DFT results

[HSE06 + SOC] GaPO4 [C2221], electrons: Seebeck coefficient S at T = 600 K and doping concentration 1e+18 cm⁻³ = -500 uV/K, Seebeck coefficient S at T = 600 K and doping concentration 1e+19 cm⁻³ = -304 uV/K, Seebeck coefficient S at T = 600 K and doping concentration 1e+20 cm⁻³ = -128 uV/K
[DFT-r2SCAN] InGeO₃ [P3̄1m]: static εr = 9
[Boltzmann equation in r²SCAN+U] Ba₂GdCu₃O₆ [P4/mmm]: r2SCAN+U average phonon linewidth-to-frequency ratio at 300 K = 3.2 %
[r²SCAN with HSE06 band edges] WC on GaP(110) (remark: this method failed a lab check: a barrier's change between two contacts on one III–V crystal; this method failed a lab check: a barrier's change between two nitrides or other such compounds on Si or Ge): electron Schottky barrier = 0.81 eV, hole Schottky barrier = 1.42 eV
[DFT-r2SCAN] Zn₂GeF₈ [C2/m]: shortest Ge–F bond length = 1.80 Å, shortest Zn–F bond length = 1.96 Å
[DFT-r2SCAN] LaRh₃Si₂ [Imma]: bulk modulus B0 = 176 GPa
[DFT-r2SCAN] Ti₂In₂N [R3̄m]: resistivity at 300 K with current parallel to a = 27 μΩ·cm, c-axis resistivity at 300 K = 86 μΩ·cm
[DFT-r2SCAN] ordered CuTe₀.₂₅Se₀.₅S₀.₂₅ [I4̄]: density of states at the Fermi level with spin-orbit coupling = 0.70 per eV per atom
[DFT-r2SCAN] monoclinic TaNi₃: worst-axis resistivity scaling figure of merit ρ0 × λ = 35.1 ×10⁻¹⁶ Ω m²
[r²SCAN+rVV10] orthorhombic PtGe₂(101)/tetragonal Ca₄P₂O(001): shortest nearest-neighbour distance across the interface = 2.54 Å, interface dipole potential = 1.77 eV
[DFT-PBEsol] FeCoPd₄Ni₁₀ [C2/m], uniaxially strained by +1% along [010]: magnetization M = 0.7 μB per atom
[DFT-r2SCAN] La2MgMnSe5 [Cmc21]: mean atomic volume = 25 Å³ per atom
[DFT-PBEsol] La₂Pd₅Ge₂ [P4/mmm], point defect Pd_Ge⁰, 36-atom supercell: average DOS within approximately ±0.4 eV of the Fermi level = 0.441 states/eV per atom
[DFT-r2SCAN] NiMoN₂ [P6₃/mmc]: frequency of the lowest Γ-point optical mode = 93 cm-1, frequency of the highest optical mode at q = 0 neglecting LO–TO splitting = 684 cm-1
[DFT-r2SCAN] USiAsO [Pmmn]: ΔEf = -1.4 eV per atom
[DFT-r2SCAN] Ti4RhC2Se [P-6m2]: ΔEf = -1.0 eV per atom